Calculated properties

Task: estimate the PBEsol+U+V result for zircon-type YCrO4 (element: Cr).
Answer: average linear-response Hubbard U 6.87 eV, average intersite interaction V with the ligands from linear-response theory 1.46 eV and d character of the VBM (PBEsol+U+V) 32 %